Computed values

Cu2MgSnTe4 [I-4] by r2SCAN+rVV10 shifted to the HSE06 gap -> theoretical offset of the absorption onset above the band gap 0.10 eV, photon energy at which the direct absorption coefficient reaches 10 μm⁻¹ 1.43 eV, direct contribution to the absorption coefficient at 589 nm 24 per μm, limiting efficiency of a 0.5-micrometre-thick solar cell based on the direct absorption spectrum 21.2 %
YAc3P2N6 [P-3m1] by r2SCAN shifted to the HSE06 gap -> theoretical offset of the absorption onset above the band gap 0.35 eV, photon energy at which the direct absorption coefficient reaches 10 μm⁻¹ 2.90 eV, direct contribution to the absorption coefficient at 589 nm 0.00 per μm, limiting efficiency of a 0.5-micrometre-thick solar cell based on the direct absorption spectrum 12.8 %
K3Tl3SnO8 [R-3m] by r2SCAN shifted to the HSE06 gap -> theoretical offset of the absorption onset above the band gap 0.75 eV, photon energy at which the direct absorption coefficient reaches 10 μm⁻¹ 3.61 eV, direct contribution to the absorption coefficient at 589 nm 0.00 per μm, limiting efficiency of a 0.5-micrometre-thick solar cell based on the direct absorption spectrum 4.9 %
EuEr2S4 [Pnma] by r2SCAN shifted to the HSE06 gap (remark: 4f levels left out) -> theoretical offset of the absorption onset above the band gap 0.00 eV, photon energy at which the direct absorption coefficient reaches 10 μm⁻¹ 2.70 eV, direct contribution to the absorption coefficient at 589 nm 7.7 per μm, limiting efficiency of a 0.5-micrometre-thick solar cell based on the direct absorption spectrum 29.7 %
K3Th2NpN6 [C2/m] by r2SCAN shifted to the HSE06 gap+SOC -> theoretical offset of the absorption onset above the band gap 0.05 eV, photon energy at which the direct absorption coefficient reaches 10 μm⁻¹ 2.91 eV, direct contribution to the absorption coefficient at 589 nm 3.0 per μm, limiting efficiency of a 0.5-micrometre-thick solar cell based on the direct absorption spectrum 21.0 %
Li3Pb2PaSe6 [C2/m] by r2SCAN+rVV10 shifted to the HSE06 gap -> theoretical offset of the absorption onset above the band gap 0.57 eV, photon energy at which the direct absorption coefficient reaches 10 μm⁻¹ 2.95 eV, direct contribution to the absorption coefficient at 589 nm 0.00 per μm, limiting efficiency of a 0.5-micrometre-thick solar cell based on the direct absorption spectrum 10.0 %
KBiSnS3 [P21/m] by r2SCAN+rVV10 shifted to the HSE06 gap -> theoretical offset of the absorption onset above the band gap 0.31 eV, photon energy at which the direct absorption coefficient reaches 10 μm⁻¹ 2.87 eV, direct contribution to the absorption coefficient at 589 nm 0.00 per μm, limiting efficiency of a 0.5-micrometre-thick solar cell based on the direct absorption spectrum 15.7 %
RbK2Ag3P2 [R-3m] by r2SCAN+rVV10 shifted to the HSE06 gap -> theoretical offset of the absorption onset above the band gap 0.02 eV, photon energy at which the direct absorption coefficient reaches 10 μm⁻¹ 2.31 eV, direct contribution to the absorption coefficient at 589 nm 5.7 per μm, limiting efficiency of a 0.5-micrometre-thick solar cell based on the direct absorption spectrum 27.8 %
CuAuS4 [P2/c] by r2SCAN shifted to the HSE06 gap -> theoretical offset of the absorption onset above the band gap 0.45 eV, photon energy at which the direct absorption coefficient reaches 10 μm⁻¹ 1.28 eV, direct contribution to the absorption coefficient at 589 nm 52 per μm, limiting efficiency of a 0.5-micrometre-thick solar cell based on the direct absorption spectrum 15.4 %
Ca2CeThAs4 [P2/m] by r2SCAN+rVV10 shifted to the HSE06 gap -> theoretical offset of the absorption onset above the band gap 0.15 eV, photon energy at which the direct absorption coefficient reaches 10 μm⁻¹ 1.24 eV, direct contribution to the absorption coefficient at 589 nm 34 per μm, limiting efficiency of a 0.5-micrometre-thick solar cell based on the direct absorption spectrum 25.6 %
KAs2 [C2/m] by r2SCAN+rVV10 shifted to the HSE06 gap -> theoretical offset of the absorption onset above the band gap 0.56 eV, photon energy at which the direct absorption coefficient reaches 10 μm⁻¹ 2.33 eV, direct contribution to the absorption coefficient at 589 nm 5.7 per μm, limiting efficiency of a 0.5-micrometre-thick solar cell based on the direct absorption spectrum 22.5 %
InGaUBr6 [P-31c] by r2SCAN+U shifted to the HSE06 gap -> theoretical offset of the absorption onset above the band gap 0.48 eV, photon energy at which the direct absorption coefficient reaches 10 μm⁻¹ 4.44 eV, direct contribution to the absorption coefficient at 589 nm 0.27 per μm, limiting efficiency of a 0.5-micrometre-thick solar cell based on the direct absorption spectrum 12.7 %